Computed values

With PBEsol+DMFT, we obtain for Fe3Co3Mn2 (No. 69) an electronic heat capacity coefficient γ of 83.44 mJ/(mol K²).
With r²SCAN+rVV10, we obtain for melt-quenched amorphous Ge19In16As5Se60 (remark: a learned potential made the glass) a vibrational entropy at 300 K of 4.94 k_B per atom and a zero-point energy of 25.9 meV/atom.
Calculations on VPd3 (P63/mmc) with PBEsol+DMFT yield an electronic heat capacity coefficient γ of 30.088 mJ/(mol K²).
Calculations on VNi6Zn5 (No. 65) with DFT-r2SCAN yield an energy above hull of 30 meV/atom, a cohesive energy of 3.54 eV/atom, a states at Fermi level of 0.57 per eV per atom, an unenhanced Sommerfeld coefficient of 16.2 mJ/(mol K²) and a density of 8.68 g/cm³.
Calculations on GeSi5C6 (No. 25) with DFT-r2SCAN yield a lowest optical phonon at the zone centre (negative if imaginary) of 173.7 cm⁻¹, a mean linear thermal expansion coefficient at 300 K of 2.446 10⁻⁶/K, a mean Grüneisen parameter at 300 K of 0.747, a heat capacity at constant pressure at 300 K of 166.3 J/(mol K) and an entropy at 298.15 K of 111.66 J/(mol K).
Calculations on Nb2PdS5 (No. 12) with DFT-r2SCAN yield an energy above hull of 2 meV/atom, a cohesive energy of 5.00 eV/atom, a states at Fermi level of 0.26 per eV per atom, an unenhanced Sommerfeld coefficient of 4.80 mJ/(mol K²) and a density of 4.88 g/cm³. Experiment gives Nb2PdS5 (C2/m) a Sommerfeld coefficient of 41.752 mJ/(mol K²) (polycrystal, nominal composition, Pd content may deviate, low-temperature specific heat).
With DFT-r2SCAN, we obtain for La2Mg3 (No. 123) an energy above hull of 53 meV/atom, a cohesive energy of 2.69 eV/atom, a states at Fermi level of 0.71 per eV per atom, an unenhanced Sommerfeld coefficient of 8.35 mJ/(mol K²) and a density of 3.89 g/cm³.
Calculations on SrAg2SnGe (No. 107) with DFT-r2SCAN yield an energy above hull of 10 meV/atom, a cohesive energy of 3.30 eV/atom, a states at Fermi level of 0.30 per eV per atom, an unenhanced Sommerfeld coefficient of 3.55 mJ/(mol K²), a density of 6.98 g/cm³ and a formation energy with spin-orbit coupling of -0.362 eV/atom.
With DFT-r2SCAN, we obtain for BaSrMg2 (Fm-3m) an energy above hull of 38 meV/atom, a cohesive energy of 1.86 eV/atom, a states at Fermi level of 0.88 per eV per atom, an unenhanced Sommerfeld coefficient of 8.24 mJ/(mol K²) and a density of 2.88 g/cm³.
Calculations on SrYCuSe2S (No. 63) with DFT-r2SCAN yield an isochoric heat capacity (50 K) of 53.4 J/(mol K), an isochoric heat capacity (100 K) of 104.4 J/(mol K), an isochoric heat capacity (200 K) of 135.0 J/(mol K), an isochoric heat capacity (298 K) of 142.8 J/(mol K), an isochoric heat capacity (600 K) of 147.6 J/(mol K) and an isochoric heat capacity (1000 K) of 148.8 J/(mol K).
With DFT-r2SCAN, we obtain for Sc4CoRu2Sn (No. 166) an energy above hull of 46 meV/atom, a cohesive energy of 5.13 eV/atom, a states at Fermi level of 0.30 per eV per atom, an unenhanced Sommerfeld coefficient of 5.68 mJ/(mol K²), a density of 6.61 g/cm³ and a formation energy with spin-orbit coupling of -0.541 eV/atom.
Calculations on Y2Ag5Zn5 (No. 47) with DFT-r2SCAN yield an energy above hull of 27 meV/atom, a cohesive energy of 2.75 eV/atom, a states at Fermi level of 0.46 per eV per atom, an unenhanced Sommerfeld coefficient of 13.0 mJ/(mol K²) and a density of 7.90 g/cm³.